Computed values

Nb5GaSn3 (P63/mcm)
functional: r2SCAN
net magnetic moment: 0.00 μB per atom

Lu3MgO (#221), +3% biaxial strain in the (111) plane
functional: HSE06
lowest optical phonon at the zone centre (negative if imaginary): 95.06 cm⁻¹

BIr6Zr2 (#225)
functional: r2SCAN
shear modulus: 154 GPa
Young's modulus: 392 GPa
Poisson ratio: 0.28
density: 17 g/cm³
hydrostatic bulk modulus: 292 GPa
universal anisotropy index: 0.02

(011) TiZr surface (#38), 2 Zr termination above Zr
functional: r2SCAN
work function: 3.30 eV